DFT results

compound  symmetry  case  theory  remark  result
SrCeHg₂  No. 123  -  r²SCAN  -  density of states within about 0.4 eV of the Fermi level 1.232 states/eV per atom; spin polarisation near the Fermi level 49.50 %; largest spin moment on one atom 1.156 μB
In₃GaPSb₃  No. 6  +4.5% shear strain between [001] and [010]  GGA-PBEsol  -  lowest optical phonon at the zone centre (negative if imaginary) 25.45 cm⁻¹
C₃₀H₄₄N₂O₄  No. 2  -  r2SCAN + spin-orbit coupling  -  r2SCAN gap with the coupling 2.25 eV
Zr₂Nb  No. 129  -  r²SCAN  -  magnetic moment 0.00 μB/atom
Mn₂CoPb (103)  No. 44  -  r²SCAN  -  surface energy 0.78 J/m2
La₅GeSi₂  No. 140  -  r²SCAN  -  log moment slope with log volume 1.40; hydrostatic bulk modulus 51.1 GPa
BaDyCuTe₃  No. 63  -  r2SCAN+rVV10 shifted to the HSE06 gap  -  refractive index at 589 nm (along a) 3.28; refractive index at 589 nm (along b) 3.19; refractive index at 589 nm (along c) 3.29
Sr₄Zr₄O₁₁  No. 1  -  HSE  -  electronic permittivity 5.06; refractive index 2.25; birefringence 0.109; reflectance below the gap 0.148; electronic polarisability 38.2 Å³ per formula unit
HfRhPdSn  No. 216  119Sn Mössbauer spectrum  r²SCAN  -  isomer shift against CaSnO3 or SnO2 (Sn) 1.28 mm/s; quadrupole splitting (Sn) 0.00 mm/s
ScNiCu₂  No. 139  -  r²SCAN  -  permittivity at 633 nm (ε1) 6.1; permittivity at 633 nm (ε2) 25
Sc3AsS  Pnma  -  r²SCAN  the magnetic order is undecided  largest atomic moment 0.10 μB; magnetisation 0.05 T; size of the spin polarisation at Fermi level 5 %; lead of parallel spins over the best other order 1 meV per magnetic atom
Ti₄CoCu₃  No. 99  cadmium substitutional on copper (next to 2 Co, 6 Cu and 6 Ti), 1 in 12  PET-OMAD-S (machine-learned potential)  -  substitution energy 0.66 eV
EuHfS₃  No. 62  at 300 K  r²SCAN  -  frequency below which heat is carried (50%) 45 cm-1; frequency below which heat is carried (90%) 121 cm-1
CsMgFe2I8  P1  -  r2SCAN+U+rVV10  -  electrons per atom (filled shells, Cs 5p) 6.0; band centre from the valence band top (filled shells, Cs 5p) -7.80 eV; electrons per atom (filled shells, Fe 3d) 6.2; band centre from the valence band top (filled shells, Fe 3d) -4.89 eV; electrons per atom (filled shells, I 5p) 5.5; band centre from the valence band top (filled shells, I 5p) -1.85 eV
CdPtF₆  No. 148  -  GW (G0W0 from r2SCAN)  -  calculated least direct gap 5.91 eV; quasiparticle weight at valence top 0.78; quasiparticle weight at conduction bottom 0.80; calculated band gap with spin-orbit coupling 5.70 eV; calculated least direct gap with spin-orbit coupling 5.77 eV
Ga2Al2As2O9  Pbam  Er on As's site  r2SCAN with HSE06 band edges  -  unpaired electrons outside 4f shells (charge +1) 1; unpaired electrons outside 4f shells (charge 0) 0.00; unpaired electrons outside 4f shells (charge -2) 0.00
tetragonal InGaP₂ (112) [zincblende (110)]/tetragonal AlGaAs₂ (112) [zincblende (110)] stack, fit 2  -  -  r2SCAN+rVV10  -  work of separation 1.87 J/m²; shortest distance across 2.36 Å; interface dipole -0.03 eV
Y₈As₃PS₄  No. 166  -  r²SCAN  -  unscreened plasma energy of free electrons 4.63 eV; least unscreened plasma energy over polarisations 4.56 eV; lowest plasmon 1.77 eV; width of clear window above plasmon 0.28 eV; sunlight absorbed by an opaque piece 48 %; daylight through a 10 nm film 77 %
MgBeSe₂  No. 122  -  r²SCAN  -  elastic Debye temperature 341.5 K
NiAu₃As₈  No. 148  -  r²SCAN  -  unscreened plasma energy of free electrons 4.67 eV; least unscreened plasma energy over polarisations 4.53 eV; lowest plasmon 18.59 eV; sunlight absorbed by an opaque piece 41 %; daylight through a 10 nm film 15 %; width of hyperbolic range 0.00 eV
K₂CuIBr₆  No. 139  -  r2SCAN+rVV10  -  energy above hull 94 meV/atom; cohesive energy 2.49 eV/atom; density 3.69 g/cm³; formation energy with spin-orbit coupling -0.860 eV/atom
YRuP  P-62m  -  vdW-DF-cx  -  calculated band gap 0.00 eV
Mg₂CoF₆  No. 146  -  r2SCAN+U and HSE06  signs depend on the cell's orientation  piezoelectric stress coefficient (e11) 0.06 C/m²; piezoelectric stress coefficient (e14) 0.14 C/m²; piezoelectric stress coefficient (e15) -0.09 C/m²; piezoelectric stress coefficient (e22) -0.03 C/m²; piezoelectric stress coefficient (e31) 0.03 C/m²; piezoelectric stress coefficient (e33) 0.02 C/m²
LiIn  No. 227  -  r2SCAN0  -  Debye temperature 308 K
Sm₂CoScO₆  No. 14  nitrogen substitutional on oxygen, site 4e at 0.14 0.21 0.45  r2SCAN with HSE06 band edges  -  zero phonon line (hole capture at charge -1) 2.31 eV; emission peak if radiative (hole capture at charge -1) 1.71 eV
Na2PbNpO6  P21/c  -  r²SCAN  -  energy above hull 26 meV/atom; cohesive energy 4.78 eV/atom; density 7.29 g/cm³; formation energy with spin-orbit coupling -2.141 eV/atom
Sc₂ZrCo₂  No. 127  -  r²SCAN  -  largest spin moment within a sphere 1.02 μB; best other order less best altermagnet -29 meV per magnetic atom
Ni₄Pt₄Cu  No. 139  -  r²SCAN  -  resistivity times mean free path along worst axis 9.14 ×10⁻¹⁶ Ω m²; spin polarisation of current 49 %
C6H18O8P2Zn  C2/c  -  r2SCAN+rVV10  -  energy above hull 42 meV/atom; cohesive energy 4.29 eV/atom; density 1.81 g/cm³
Mo-Si glass (37 at.% Si, balance Mo)  -  -  r²SCAN  a learned potential made the glass; this method failed its lab check  total thermal conductivity (600 K) 9.58 W/(m K)
Li₂SmTmSe₄  No. 10  -  r²SCAN  4f levels left out  energy above hull 5 meV/atom; density 5.78 g/cm³
Sc₃Si₅  No. 63  no spin  r²SCAN  -  calculated band gap 0.00 eV